Ni on Cu's site in CsCuSnS3 [P4/mcc] was studied in the study of a defect (r2SCAN, along one configuration coordinate), where its room-temperature linewidth of the acceptor emission band equals 0.32 eV and its total Huang-Rhys (HR) factor of the defect centre equals 13.6.